Calculated properties

NiCu2Al3 (P-3m1) was studied in PET-OMat-S (machine-learned potential) (remark: without LO-TO splitting), where its highest optical phonon frequency at Γ equals 322 1/cm.
Co3Si (Pm-3m) was studied in PBEsol (remark: without LO-TO splitting), where its highest optical phonon frequency at Γ equals 355 1/cm.
PdAuAgIn (I-4m2) (-1.2% (100) biaxial strain) was studied in PBEsol (remark: without LO-TO splitting), where its highest optical phonon frequency at Γ equals 173 1/cm.
K2PtH6 (Fm-3m) was studied in r2SCAN (remark: without LO-TO splitting), where its highest optical phonon frequency at Γ equals 2136 1/cm.
Na2Zn2BiAs (P-4m2) was studied in r2SCAN (remark: without LO-TO splitting), where its highest optical phonon frequency at Γ equals 234 1/cm.
Within HSE06, NbRuIrCo (Pmmm) (+0.8% (001) biaxial strain) (remark: without LO-TO splitting) is found to have a highest optical phonon frequency at Γ of 225 1/cm.
Within r2SCAN, Ca2TiSnSi2O10 (P-1) (remark: without LO-TO splitting) is found to have a highest optical phonon frequency at Γ of 976 1/cm.
Within PET-OMat-S (machine-learned potential), RuIrCo (Pmm2) (remark: without LO-TO splitting) is found to have a highest optical phonon frequency at Γ of 208 1/cm.
KRbAuBr3Cl (Pm) was studied in SevenNet-l3i5 (machine-learned potential) (remark: without LO-TO splitting), where its highest optical phonon frequency at Γ equals 241 1/cm.
Within r2SCAN, SrNiSn3 (I4mm) (remark: without LO-TO splitting) is found to have a highest optical phonon frequency at Γ of 216 1/cm.
Within r2SCAN, Mn3Si (trimanganese silicide) (Fm-3m) (remark: doubtful: the run may have ended in a false, metastable or unconverged electronic or spin state; without LO-TO splitting) is found to have a highest optical phonon frequency at Γ of 380 1/cm.
MgY3Ir2 (P4/mmm) was studied in PET-MAD-S 1.6 (machine-learned potential) (remark: without LO-TO splitting), where its highest optical phonon frequency at Γ equals 225 1/cm.
Within r2SCAN, Hg4ZnSeTe4 (R3m) (remark: without LO-TO splitting) is found to have a highest optical phonon frequency at Γ of 178 1/cm.
CaMgSn2Al (I-4m2) was studied in MACE-MPA-0 (machine-learned potential) (remark: without LO-TO splitting), where its highest optical phonon frequency at Γ equals 216 1/cm.
Ca2In3GaTe8 (Pm) (+1.2% biaxial strain in the (010) plane) was studied in PBEsol (remark: without LO-TO splitting), where its highest optical phonon frequency at Γ equals 209 1/cm.
Within r2SCAN, W3Ir (Pm-3n) (remark: without LO-TO splitting) is found to have a highest optical phonon frequency at Γ of 251 1/cm.
Pt5Mn (P4/mmm) was studied in PET-OMat-S (machine-learned potential) (remark: not the ground state; without LO-TO splitting), where its highest optical phonon frequency at Γ equals 244 1/cm.
ScWO4 (Cmmm) was studied in PBEsol (remark: without LO-TO splitting), where its highest optical phonon frequency at Γ equals 817 1/cm.
2H-tantalum(IV) selenide (ε_[1-100] = +0.8%, uniaxial) was studied in r²SCAN+D3(BJ) (remark: without LO-TO splitting), where its highest optical phonon frequency at Γ equals 265 1/cm.
KSiO2H (Cmcm) (at the lattice parameters of KCO2H) was studied in PBEsol (remark: without LO-TO splitting), where its highest optical phonon frequency at Γ equals 2225 1/cm.
AuAl (Pm-3m) was studied in PET-OMAD-S (machine-learned potential) (remark: without LO-TO splitting), where its highest optical phonon frequency at Γ equals 164 1/cm.
Within HSE06, CdBe3S2Te2 (Pm) (remark: without LO-TO splitting) is found to have a highest optical phonon frequency at Γ of 581 1/cm.
Within r2SCAN, ScInTeO6 (P-31c) (remark: without LO-TO splitting) is found to have a highest optical phonon frequency at Γ of 730 1/cm.
MnFe2B (I-4) was studied in PET-OMat-S (machine-learned potential) (remark: without LO-TO splitting), where its highest optical phonon frequency at Γ equals 577 1/cm.
LaPtSi2 (R-3m) was studied in PET-OMAD-S (machine-learned potential) (remark: without LO-TO splitting), where its highest optical phonon frequency at Γ equals 321 1/cm.
Within r²SCAN+rVV10, KSbP2Se6 (P21) (remark: without LO-TO splitting) is found to have a highest optical phonon frequency at Γ of 517 1/cm.
Within PET-OMat-S (machine-learned potential), Co3N (tricobalt nitride) (P6322) (-0.75% (11-20) biaxial strain) (remark: without LO-TO splitting) is found to have a highest optical phonon frequency at Γ of 557 1/cm.
Within PBEsol, CsCl2 (I4/mmm) (remark: without LO-TO splitting) is found to have a highest optical phonon frequency at Γ of 346 1/cm.
Within PBEsol, CsNaLa2O4 (P-6m2) (remark: without LO-TO splitting) is found to have a highest optical phonon frequency at Γ of 434 1/cm.
Within r2SCAN, SrCu3O4 (Cmmm) (remark: without LO-TO splitting) is found to have a highest optical phonon frequency at Γ of 603 1/cm.
Within r2SCAN, K2Cd2Ge2O7 (P-31m) (remark: has imaginary modes; without LO-TO splitting) is found to have a highest optical phonon frequency at Γ of 885 1/cm.
Within PBEsol, Ga4AlBN6 (R3) (pressurized to 6 GPa) (remark: without LO-TO splitting) is found to have a highest optical phonon frequency at Γ of 807 1/cm.